CdIn2Se4 [Ama2]
functional: PBE
cell volume (Z = 4): 854.9 Å³